With r2SCAN, we obtain for KNaSrTaO4F [No. 14] a conventional cell volume (36 atoms) of 617.8 Å³.

Calculations on PtCoNi2B2 [No. 42] with PBEsol yield a unit-cell volume of 225.5 Å³ and a number of atoms in the cell of 24.

Calculations on YbVO2 [Fd-3m] with r2SCAN yield a unit cell volume of 740.5 Å³, a number of formula units Z of 16 and a volume per atom of 11.57 Å³.

Calculations on wulfenite (PbMoO4) [I41/a] with B3LYP yield a volume of the unit cell (Z = 4) of 376.7 Å³.

With HSE06+D3, we obtain for lithiophilite (lithium manganese phosphate) (remark: D3 may have made this false) a volume of the conventional unit cell of 294.3 Å³ and a number of formula units Z of 4.

With PBEsol, we obtain for sodium thioarsenate [No. 114] a cell volume of 343.7 Å³ and a number of atoms in the cell of 16.

With r2SCAN, we obtain for Cs2BiSbO4 [C2] a unit cell volume of 388.6 Å³ and a number of formula units Z of 2.

Calculations on LaCuAl2Ga [No. 107] with r²SCAN+SOC yield a unit-cell volume of 192.8 Å³, a number of atoms in the cell of 10 and a volume per atom of 19.28 Å³.

Calculations on Ti2SnP [No. 194] with PET-OMat-S (machine-learned potential) yield a cell volume of 145.0 Å³, a number of formula units Z of 2 and a volume per atom of 18.13 Å³.

Calculations on ZrMoZn4 [No. 216] with r2SCAN yield a volume of the unit cell of 358.3 Å³ and a number of atoms in the cell of 24.

With r²SCAN-L, we obtain for W4MoN5 [P-6m2] a cell volume of 103.4 Å³ and a number of formula units Z of 1.

With r2SCAN, we obtain for Au2Pb [No. 141] a unit cell volume of 260.1 Å³ and a number of atoms in the cell of 12.

Calculations on V2CAs MAX phase with r²SCAN+D3 yield a unit-cell volume (Z = 2) of 92.64 Å³.

With r2SCAN, we obtain for La4MgSn12 [No. 229] a cell volume V (Z = 2) of 936.0 Å³.

Calculations on GaPd6Te [No. 123] with HSE06 yield a volume of the unit cell of 124.5 Å³ and a number of formula units Z of 1.

With r2SCAN, we obtain for NaLa5S8 [I-4] a unit cell volume (28 atoms) of 670.9 Å³.

With r²SCAN+rVV10, we obtain for Rb2HgO2 [I4/mmm] a cell volume V of 236.3 Å³, a number of atoms in the cell of 10 and a volume per atom of 23.63 Å³.

With r2SCAN, we obtain for KNaIn2S4 [No. 166] a volume of the unit cell (hexagonal axes, 24 atoms) of 537.8 Å³.

With PET-OMAD-S (machine-learned potential), we obtain for hafnium [No. 191] a unit cell volume of 64.35 Å³ and a number of atoms in the cell of 3.

With PBEsol+U, we obtain for Lu2Ni2Ga [No. 71] a unit cell volume of 168.9 Å³ and a number of formula units Z of 2.

Calculations on Ni3PdC [Pm-3m] with LDA yield a unit cell volume (Z = 1) of 51.33 Å³ and a volume per atom of 10.27 Å³.

Calculations on CFN [P4/nmm] with PET-MAD-S 1.6+D3(BJ) (machine-learned potential) yield a cell volume of 104.5 Å³ and a number of atoms in the cell of 6.

With r2SCAN, we obtain for TiHfNb3Ru5 [No. 6] a volume of the conventional unit cell (Z = 1) of 157.0 Å³.

With r2SCAN, we obtain for V3Cr3Si2 [No. 155] a volume of the conventional unit cell (hexagonal axes) of 286.3 Å³ and a number of formula units Z of 3.

Calculations on ScPtCu [No. 189] with r2SCAN yield a unit-cell volume (Z = 3) of 149.6 Å³ and a volume per atom of 16.62 Å³.

Calculations on TlIF6 [No. 148] with vdW-DF-cx yield a unit cell volume (hexagonal axes, Z = 3) of 425.8 Å³.

With MACE-MPA-0 (machine-learned potential), we obtain for Rb2LiScH6 [No. 225] a unit-cell volume of 602.5 Å³ and a number of formula units Z of 4.

Calculations on CdB2O4 [Pca21] with r²SCANh yield a unit cell volume of 297.1 Å³ and a number of formula units Z of 4.

Calculations on 14H-SiC [P3m1] with PET-OMat-S (machine-learned potential) yield a cell volume (28 atoms) of 293.6 Å³.

With r2SCAN, we obtain for LaIrSi [No. 109] a volume of the conventional unit cell of 261.2 Å³, a number of atoms in the cell of 12 and a volume per atom of 21.77 Å³.

With rSCAN, we obtain for PbCdSe2 [P3m1] a cell volume (Z = 1) of 134.5 Å³ and a volume per atom of 33.63 Å³.

Calculations on Ho2CF2 [No. 164] with MACE-MPA-0 (machine-learned potential) yield a unit cell volume (Z = 1) of 73.72 Å³ and a volume per atom of 14.74 Å³.